VNbTi2Si4 (Pmmm) by LDA → unit cell volume (8 atoms) 110.8 Å³, volume per atom 13.85 Å³
Hf2Ca3Ge (P21/m) by r2SCAN → unit cell volume 2166 Å³, number of atoms in the cell 72
Al3Zr2Hf2 (P6/mmm) by PET-OMat-S (machine-learned potential) → unit cell volume (7 atoms) 136.5 Å³, volume per atom 19.51 Å³
Rb2VO6As (C2) by r2SCAN → unit cell volume 729.2 Å³, number of formula units Z 4
AlHf3N2 (P63/mmc) by PBEsol → unit cell volume 168.4 Å³, number of formula units Z 2
PdHoAs (Pnma) by r2SCAN → conventional cell volume 226.7 Å³, number of atoms in the cell 12, volume per atom 18.89 Å³
AgCuBa2O8 (P1) by LDA+U (remark: doubtful: it relaxed to a cell whose proportions differ from the given one's by over 8%) → volume of the unit cell (12 atoms) 169.7 Å³
ZrNa2I6 (P-31m) by r2SCAN → cell volume V (9 atoms) 348.1 Å³
rock-salt ScN (Fm-3m) by SevenNet-l3i5 (machine-learned potential) → conventional cell volume (8 atoms) 91.78 Å³, volume per atom 11.47 Å³
Ag3Pt2Hf3 (P-62m) by HSE06 → conventional cell volume 152.6 Å³, number of formula units Z 1, volume per atom 19.07 Å³
LaNi2P2 (I4/mmm) by r2SCAN → volume of the conventional unit cell (10 atoms) 154.4 Å³
Mg3Se4O10Cl2 (C2/m) by r2SCAN+U → cell volume 575.3 Å³, number of formula units Z 2
Rh3IrHf4As4 (P-43m) by PBEsol → unit cell volume (12 atoms) 218.2 Å³
Sc5Cu5O13 (P1) by r2SCAN → cell volume V 265.7 Å³, number of formula units Z 1
PdBi2B8N8 (R-3m) by vdW-DF3-opt2 → cell volume V (hexagonal axes, 57 atoms) 754.1 Å³, volume per atom 13.23 Å³
ZrPd2Cu (I4/mmm) by HISS → unit-cell volume 123.8 Å³, number of formula units Z 2
ε-Ti2N (P42/mnm) by HSE06 → unit-cell volume (6 atoms) 72.41 Å³
Ag2MgSiSe4 (I-4) by PET-MAD-S 1.6 (machine-learned potential) → unit cell volume 401.6 Å³, number of atoms in the cell 16
SnCSi6 (Pmm2) by PET-OMat-S (machine-learned potential) → volume of the unit cell 149.9 Å³, number of atoms in the cell 8
Hf3Fe2MnSb6 (P-31m) by HSE06 → cell volume V (12 atoms) 249.3 Å³
silicon carbide (Amm2) by MS1 → volume of the unit cell 178.4 Å³, number of formula units Z 8
Ag6Al2Si2O9 (P-1) by r2SCAN → volume of the conventional unit cell 270.9 Å³, number of atoms in the cell 19
ThZn4La2O4S5 (I-4m2) by r2SCAN → cell volume V (32 atoms) 632.6 Å³, volume per atom 19.77 Å³
Y2ZnGeN4 (I-42m) by HSE06 → volume of the unit cell 235.4 Å³, number of atoms in the cell 16
NiCu3Al4 (R-3m) by r2SCAN → conventional cell volume (hexagonal axes, 24 atoms) 301.2 Å³
indium(III) nitride by GFN1-xTB (tight binding) → unit cell volume 69.65 Å³, number of atoms in the cell 4, volume per atom 17.41 Å³
bismuth niobate (Cmmm) by PBE → unit-cell volume (Z = 2) 173.4 Å³
rutile-type ZrO2 (P42/mnm) by PBEsol → unit-cell volume 76.40 Å³, number of atoms in the cell 6, volume per atom 12.73 Å³
Al2CaSe4 (I-4) by r2SCAN+D3(BJ) → unit cell volume 360.8 Å³, number of atoms in the cell 14
Pt5Ba7 (C2/m) by r2SCAN+rVV10 → unit cell volume 828.7 Å³, number of formula units Z 2
ScCu2 (I4/mmm) by PBE → conventional cell volume 90.98 Å³, number of atoms in the cell 6, volume per atom 15.16 Å³
GaZnIr2 (Fm-3m) by LDA → conventional cell volume (Z = 4) 212.7 Å³